Calculated properties

compound & space group & system & method & result \\
\hline
cubic Co$_2$MnSn & Fm$\bar{3}$m & (111) slab, terminated by half a layer of Co, with Sn beneath & r²SCAN & work function Φ 4.28 eV \\
Sr2PtCu & P21/m & - & r²SCAN & DOS at E$_F$ 0.36 per eV per atom \\
tetragonal Cu$_4$Zn$_4$Ga & I4/mmm & - & r²SCAN & bare plasma frequency ω$_{pl}$ 8.68 eV; v$_F$,rms 12.8 ×10⁵ m/s; ρ$_0$ × λ 8.52 ×10⁻¹⁶ Ω m²; minimum plasma frequency 8.60 eV; Drude plasma energy (maximum over directions) 8.72 eV; resistivity × MFP along the best axis 8.49 ×10⁻¹⁶ Ω m² \\
monoclinic Tl$_3$Sc$_2$CrS$_6$ & C2/m & - & r²SCAN & conduction-band density-of-states effective mass 4.4 m0; effective DOS N$_c$ (T = 300 K) 2.3e+20 cm^-3; energy separation to the next conduction band of the same spin 0.03 eV; m$_h$ 0.40 m0; density-of-states mass m$_d$* for holes 0.53 m0; effective density of states in the valence band at room temperature 9.8e+18 cm^-3 \\
tetragonal TiPt$_2$Cu & P4/mmm & - & MACE-MPA-0 (machine-learned potential) & C$_{11}$ 208.4 GPa; C$_{12}$ 228.2 GPa; C$_{13}$ 158.5 GPa; C$_{33}$ 357.7 GPa; C$_{44}$ 82.48 GPa \\
monoclinic VN$_2$F$_4$ & P2/m & - & r²SCAN+U+rVV10 shifted to the HSE06 gap & refractive index n for 589 nm light polarised at 24° to the c axis 1.43; b-axis refractive index at 589 nm 1.50; RI at 589 nm (vibration direction 31° from a) 1.73 \\
tetragonal V$_3$Rh$_2$Pt & P4/mmm & (110) slab, 7.6 Å slab & r²SCAN+rVV10+SOC & density of states within about 0.2 eV of the Fermi energy 1.182 states/eV per atom \\
orthorhombic PdGa & Pnma & non-spin-polarized & r²SCAN & density 9.35 g cm⁻³; cohesive energy E$_c$ 4.03 eV per atom; DOS at E$_F$ 0.388 per eV per atom \\
hexagonal YGa$_2$(11$\bar{2}$0)/rhombohedral Pt$_2$Te$_3$(0001) & - & - & r²SCAN+rVV10 & interfacial work of separation 1.11 J/m²; shortest nearest-neighbour distance across the interface 2.67 Å; Φ(film) − Φ(substrate) -0.33 eV \\
LaCuZnP2 & P3m1 & holes & HSE06+SOC & (PF/τ)_max (300 K, abs(S) ≥ 100 μV/K) 6.5 ×10¹⁰ W/(m K² s); (PF/τ)_max (600 K, abs(S) ≥ 100 μV/K) 29 ×10¹⁰ W/(m K² s) \\
orthorhombic Sc$_2$ZrAs$_3$ & Pnma & - & r²SCAN & scandium 3d density of states at the Fermi energy per eV per scandium atom 0.29; zirconium 4d density of states at the Fermi energy per eV per zirconium atom 0.65; arsenic 4s density of states at the Fermi energy per eV per arsenic atom 0.003; arsenic 4p density of states at the Fermi energy per eV per arsenic atom 0.092 \\
triclinic ZnGa$_2$Se$_3$S & P1 & - & r²SCAN & highest linear electro-optical (Pockels) coefficient 3.91 pm/V; max. electro-optic FOM (n³r) 64.2 pm/V; highest n³r normalized by the relative permittivity in the field direction 6.79 pm/V \\
tetragonal MnIn$_3$Cl$_5$ & I4/mcm & - & r²SCAN+U+rVV10 & electron band mass 0.74 m0 \\
tetragonal RuRh$_2$ & I4/mmm & (105) slab & r²SCAN & specific surface energy 2.64 J/m² \\
LaMgPt & P21/m & - & r²SCAN & number of 5d electrons per lanthanum atom in filled states 2.4; centroid of the occupied La 5d PDOS (E$_F$ = 0) -2.43 eV; number of 4f electrons per lanthanum atom in filled states 0.2; centroid of the occupied La 4f PDOS (E$_F$ = 0) -2.08 eV; number of 5d electrons per platinum atom in filled states 9.1; centroid of the occupied Pt 5d PDOS (E$_F$ = 0) -3.47 eV \\
tetragonal MgScNi & I4mm & - & GGA-PBEsol & lowest zone-centre optic mode frequency (negative when imaginary) 182.0 cm-1; phonon contribution to the basal-plane electrical resistivity at room temperature 16.74 uOhm cm; c-axis resistivity due to electron-phonon scattering at room temperature 17.57 uOhm cm; e-ph coupling constant 0.317; electronic mean free path ℓ at room temperature 8.079 nm \\